{"compound": "Au (100) [Fm-3m]/Na3Sb (0001) [P63/mmc] stack, lattice match 3", "method": "r2SCAN+rVV10 with HSE06 band edges", "remark": "this method failed a lab check: a barrier's change between two metals on one substrate", "φBn [eV]": 0.233, "φBp [eV]": 0.655}
{"compound": "TiN on Si (110)", "method": "r2SCAN with HSE06 band edges", "remark": "this method failed its lab check", "φBn [eV]": 0.42, "φBp [eV]": 0.70, "observed": "TiN on Si: Schottky barrier for electrons 0.49 eV, Schottky barrier for holes 0.57 eV ((111) face, p-type, I-V)"}
{"compound": "NbPd3 on GaP(001)", "method": "r2SCAN with HSE06 band edges", "remark": "this method failed its lab check", "φBn [eV]": 1.15, "φBp [eV]": 1.09}
{"compound": "LaC2 on ZnO (10-10)", "method": "r2SCAN with HSE06 band edges", "remark": "this method failed its lab check", "φBn [eV]": -0.13, "φBp [eV]": 2.63}
{"compound": "V2B3 on CdS (0001)", "method": "r2SCAN with HSE06 band edges", "remark": "this method failed its lab check", "φBn [eV]": 0.29, "φBp [eV]": 1.87}
{"compound": "Ni (001) on ZnTiO3 (10−14)", "method": "r2SCAN+rVV10 with HSE06 band edges", "φBn [eV]": 1.60}
{"compound": "Imma BaAg2(112) on Pnma LaYO3(001)", "method": "r2SCAN+rVV10 with HSE06 band edges", "remark": "this method failed a lab check: a barrier's change between two metals on one substrate", "φBn [eV]": 2.79, "φBp [eV]": 3.57}
{"compound": "Au (111) [Fm-3m]/Al4C3 (0001) [R-3m] stack", "method": "r2SCAN+rVV10 with HSE06 band edges", "remark": "this method failed a lab check: a barrier's change between two metals on one substrate", "φBn [eV]": 1.32, "φBp [eV]": 0.824}
{"compound": "Al (100) [Fm-3m]/SrTiO3 (100) [Pm-3m] stack", "method": "r2SCAN+rVV10 with HSE06 band edges", "remark": "this method failed a lab check: a barrier's change between two metals on one substrate", "φBn [eV]": 0.248, "φBp [eV]": 3.09}
{"compound": "ScB12 on 3C-SiC(001)", "method": "r2SCAN with HSE06 band edges", "remark": "this method failed its lab check", "φBn [eV]": 0.43, "φBp [eV]": 1.79}
{"compound": "TiCo3 on SiGe (110)", "method": "r2SCAN with HSE06 band edges", "remark": "this method failed its lab check", "φBn [eV]": 0.63, "φBp [eV]": 0.40}
{"compound": "a-Ga0.9Nb0.1O1.6/GaN stack", "method": "r2SCAN with hybrid band edges", "remark": "a learned potential made the glass; this method failed a lab check: barrier for electrons", "electron tunneling barrier [eV]": 0.574}